r2SCAN meta-GGA run on NiP₂Zr (P4/nmm) finished: volume per atom = 14.5 Å^3/atom
r2SCAN+D3(BJ) run on AgMgO₆SSe (Cm) finished: volume per atom = 13.9 Å^3/atom
r2SCAN+rVV10 run on Ge₂La₂Se (R3̄m) finished: absolute value of eQV_zz/h at the germanium nucleus = 53.1 MHz, highest pure quadrupole resonance frequency of germanium = 8.85 MHz, main component Vzz of the EFG tensor at Se = -1.89 ×10²¹ V/m², selenium electric field gradient (EFG) asymmetry parameter = 0.00
r2SCAN meta-GGA run on LaPd2Cu3 (Cmmm) finished: shear modulus = 51.3 GPa, Young's modulus (Y) = 136 GPa, Poisson's ratio = 0.32, theoretical density = 9.08 g cm⁻³, B = 127 GPa, universal anisotropic index = 0.14